Calculated properties

[SevenNet-l3i5 (machine-learned potential)] trigonal NaNiO₆I [P312]: unit-cell volume (Z = 1) = 115.7 Å³